DFT results

We ran DFT (r2SCAN) on Sr2Au3P [#69] and found that its distance to the convex hull is 42 meV per atom, its E_coh is 3.75 eV per atom, its total DOS at the Fermi energy is 0.35 per eV per atom, its unrenormalized Sommerfeld coefficient γ0 is 4.92 mJ/(mol K²), its calculated density is 9.04 g/cm³ and its formation energy per atom including spin-orbit coupling is -0.884 eV per atom. When CsCl-type FeAl is calculated with PBEsol+DMFT, the electronic heat capacity coefficient is 11.276 mJ/(mol K²). We ran r2SCAN+U on Sr2La2Mn4O11 [I4/mmm] and found that its distance to the convex hull is 46 meV per atom, its total DOS at the Fermi energy is 0.07 per eV per atom, its unrenormalized Sommerfeld coefficient γ0 is 3.0 mJ/(mol K²) and its calculated density is 5.99 g/cm³. We ran a learned potential, harmonic, at constant volume, without any electrons' part, on a structure that the potential relaxed and DFT didn't on TiTa2Co9 [#164] and found that its lattice specific heat Cv at 298 K (harmonic phonons, ML potential) is 275 J/(mol K). We ran DFT (r2SCAN) on Ti3Mo3Ga2 [#25] and found that its distance to the convex hull is 106 meV per atom, its E_coh is 4.85 eV per atom, its total DOS at the Fermi energy is 1.17 per eV per atom, its unrenormalized Sommerfeld coefficient γ0 is 22.08 mJ/(mol K²) and its calculated density is 7.65 g/cm³. We ran Eliashberg theory (on r2SCAN's linear response, with PBEsol's spin-orbit correction) on W [#223] and found that its linear specific heat coefficient γel (r2SCAN, incl. any SOC correction) is 0.84 mJ/(mol K²), its anisotropic Eliashberg Tc (r2SCAN, with any spin-orbit correction) is 0.0 K, its total EPC strength is 0.25, its Tc (iso. Eliashberg, r2SCAN, incl. any SOC correction) is 0.0 K, its electron–phonon coupling constant times mean square phonon energy (r2SCAN, including any spin–orbit correction) is 94 meV² and its logarithmic average phonon frequency ω_log in r2SCAN, including any spin-orbit correction is 18.0 meV. Experimentally, W (Im-3m) has an electron–phonon coupling constant of 0.28 (bulk value). Experimentally, W (bcc, Im-3m) has a Sommerfeld coefficient of 0.9 mJ/(mol K²). We ran PET-MAD, harmonic, at constant volume, on a structure that the potential relaxed and DFT didn't on TiCoNi2Sb4 [#156] and found that its lattice specific heat Cv at 298 K (harmonic phonons, ML potential) is 188.0 J/(mol K). When Gd2B4O9 [#2] is calculated with DFT (r2SCAN), the constant-volume heat capacity at 50 K is 26 J/(mol K), the constant-volume heat capacity at 100 K is 74 J/(mol K), the constant-volume heat capacity at 200 K is 153 J/(mol K), the constant-volume heat capacity at 298 K is 214 J/(mol K), the constant-volume heat capacity at 600 K is 309 J/(mol K) and the constant-volume heat capacity at 1000 K is 346 J/(mol K). We ran DFT (r2SCAN) on In2Sn7 [#162] and found that its distance to the convex hull is 184 meV per atom, its E_coh is 2.89 eV per atom, its total DOS at the Fermi energy is 0.48 per eV per atom, its unrenormalized Sommerfeld coefficient γ0 is 10.17 mJ/(mol K²), its calculated density is 7.20 g/cm³ and its formation energy per atom including spin-orbit coupling is 0.189 eV per atom. When Ca3Mn2CmO8 [#99] is calculated with r2SCAN+U, the distance to the convex hull is 27 meV per atom, the total DOS at the Fermi energy is 0.06 per eV per atom, the unrenormalized Sommerfeld coefficient γ0 is 0.16 ×10⁻⁴ k_B/K per atom, the calculated density is 5.93 g/cm³, the net magnetisation is 0.00 μB per formula unit and the formation energy per atom including spin-orbit coupling is -2.863 eV per atom. When NiPd3Sn6 [P21/c] is calculated with DFT (r2SCAN), the distance to the convex hull is 82 meV per atom, the E_coh is 3.91 eV per atom, the total DOS at the Fermi energy is 0.38 per eV per atom, the unrenormalized Sommerfeld coefficient γ0 is 9.0 mJ/(mol K²), the calculated density is 8.75 g/cm³ and the formation energy per atom including spin-orbit coupling is -0.257 eV per atom. We ran r2SCAN+rVV10 on Zn3Te2Se [#9] and found that its phonon entropy Sph(50 K) is 35.4 J/(mol K), its phonon entropy Sph(100 K) is 92.4 J/(mol K), its phonon entropy Sph(200 K) is 178.2 J/(mol K), its phonon entropy Sph(298 K) is 234.6 J/(mol K), its phonon entropy Sph(600 K) is 336.6 J/(mol K) and its phonon entropy Sph(1000 K) is 412.8 J/(mol K). We ran DFT (r2SCAN) on Ba7Ir(BO3)6 [R-3] and found that its constant-volume heat capacity at 50 K is 141 J/(mol K), its constant-volume heat capacity at 100 K is 294 J/(mol K), its constant-volume heat capacity at 200 K is 458 J/(mol K), its constant-volume heat capacity at 298 K is 554 J/(mol K), its constant-volume heat capacity at 600 K is 698 J/(mol K) and its constant-volume heat capacity at 1000 K is 755 J/(mol K). When CsSnS3 [#2] is calculated with r2SCAN+rVV10, the constant-volume heat capacity at 50 K is 47.0 J/(mol K), the constant-volume heat capacity at 100 K is 78.0 J/(mol K), the constant-volume heat capacity at 200 K is 105.5 J/(mol K), the constant-volume heat capacity at 298 K is 115.0 J/(mol K), the constant-volume heat capacity at 600 K is 122.0 J/(mol K) and the constant-volume heat capacity at 1000 K is 123.5 J/(mol K). We ran DFT (r2SCAN) on MnFeSi [#62] and found that its distance to the convex hull is 0.0 meV per atom, its E_coh is 4.54 eV per atom, its total DOS at the Fermi energy is 0.29 per eV per atom, its unrenormalized Sommerfeld coefficient γ0 is 2.04 mJ/(mol K²) and its calculated density is 6.28 g/cm³. When CrIr2Pt [P4/mmm] is calculated with DFT (r2SCAN), the distance to the convex hull is 56 meV per atom, the E_coh is 6.08 eV per atom, the total DOS at the Fermi energy is 0.75 per eV per atom, the unrenormalized Sommerfeld coefficient γ0 is 7.08 mJ/(mol K²), the calculated density is 18.64 g/cm³ and the formation energy per atom including spin-orbit coupling is -0.226 eV per atom. When Mg5Pd4Zn4 [I4/m] is calculated with DFT (r2SCAN), the distance to the convex hull is 72 meV per atom, the E_coh is 2.84 eV per atom, the total DOS at the Fermi energy is 0.29 per eV per atom, the unrenormalized Sommerfeld coefficient γ0 is 9.0 mJ/(mol K²) and the calculated density is 6.19 g/cm³. We ran PBEsol+DMFT on CoNi5 [#65] and found that its electronic heat capacity coefficient is 150.66 mJ/(mol K²). When Tl2SiF6 [#225] is calculated with DFT (r2SCAN), the phonon entropy Sph(50 K) is 68.4 J/(mol K), the phonon entropy Sph(100 K) is 132.3 J/(mol K), the phonon entropy Sph(200 K) is 221.4 J/(mol K), the phonon entropy Sph(298 K) is 288.0 J/(mol K), the phonon entropy Sph(600 K) is 427.5 J/(mol K) and the phonon entropy Sph(1000 K) is 537.3 J/(mol K). We ran r2SCAN+U on Sr3YCr2O8 [#1] and found that its phonon entropy Sph(50 K) is 15 J/(mol K), its phonon entropy Sph(100 K) is 71 J/(mol K), its phonon entropy Sph(200 K) is 195 J/(mol K), its phonon entropy Sph(298 K) is 297 J/(mol K), its phonon entropy Sph(600 K) is 514 J/(mol K) and its phonon entropy Sph(1000 K) is 685 J/(mol K). We ran DFT (r2SCAN) on ScAlN2 [P4/nmm] and found that its frequency of the lowest Γ-point optical mode (negative values denote imaginary frequencies) is 95.22 1/cm, its αV/3 (300 K) is 10.56 ×10⁻⁶ K⁻¹, its CTE perpendicular to c at 300 K is 15.39 ×10⁻⁶ K⁻¹, its αc at 300 K is 0.904 ×10⁻⁶ K⁻¹, its Grüneisen constant γ at 300 K is 2.409 and its CP(T = 300 K) is 73.12 J/(mol K). We ran DFT (r2SCAN) on Mg6Ga3Sn [#14] and found that its distance to the convex hull is 122 meV per atom, its E_coh is 2.28 eV per atom, its total DOS at the Fermi energy is 0.24 per eV per atom, its unrenormalized Sommerfeld coefficient γ0 is 5.7 mJ/(mol K²), its calculated density is 3.69 g/cm³ and its formation energy per atom including spin-orbit coupling is -0.072 eV per atom. When CoZrRuO6 [#163] is calculated with PET-OMat, harmonic, at constant volume, on a structure that the potential relaxed and DFT didn't, the lattice specific heat Cv at 298 K (harmonic phonons, ML potential) is 170.1 J/(mol K). When Zr3MnGa3 [C2/m] is calculated with DFT (r2SCAN), the distance to the convex hull is 25 meV per atom, the E_coh is 4.71 eV per atom, the total DOS at the Fermi energy is 0.47 per eV per atom, the unrenormalized Sommerfeld coefficient γ0 is 7.70 mJ/(mol K²) and the calculated density is 6.88 g/cm³.